Simulation summary

We ran r²SCAN's bands fitted to HSE06's (with spin-orbit coupling) on BaB2Se6 (Cmce) (temperature: 300, bands: hse06, carriers: holes, doping: 19) and found that its HSE06+SOC band gap of the bands used is 2.62 eV. When GeBr2F2 (C2/c) is calculated with r²SCAN's bands fitted to HSE06's (with spin-orbit coupling), the HSE06+SOC band gap of the bands used is 4.74 eV. When NaCdSb (Pnma) (temperature: 900, bands: hse06, carriers: holes, doping: 19) is calculated with r²SCAN's bands fitted to HSE06's (with spin-orbit coupling), the HSE06+SOC band gap of the bands used is 0.41 eV.